DFT results

DFT-r2SCAN run on orthorhombic K2HI2O6Cl in #29 finished: n-type DOS effective mass = 0.99 m_0, Nc at 300 K = 2.5e+19 cm^-3, E_CB2 − E_CB1 = 0.04 eV, mh = 3.5 m_0, hole DOS mass mdh = 5.2 m_0, hole effective density of states (Nv) at 300 K = 2.9e+20 cm^-3
DFT-r2SCAN run on monoclinic Ag2B2SeS3 in #5 (remark: signs depend on the cell's orientation) finished: linear EO (Pockels) coefficient r32 = -2.05 pm/V, linear EO (Pockels) coefficient r61 = 1.53 pm/V, linear EO (Pockels) coefficient r12 = 1.51 pm/V, linear EO (Pockels) coefficient r43 = -1.41 pm/V, linear EO (Pockels) coefficient r63 = -1.28 pm/V, linear EO (Pockels) coefficient r52 = -1.06 pm/V
DFT (LDA) run on orthorhombic Ni4Pt3Fe in #71 finished: electronic density of states near the Fermi level (within about 0.2 eV) = 1.244 states/eV per atom, DOS spin polarization near EF = -51.52 %, largest atomic spin magnetic moment = 2.991 Bohr magnetons
DFT-HSE06 run on monoclinic Ti2TeSe3 in #12 finished: computed energy gap = 0.00 eV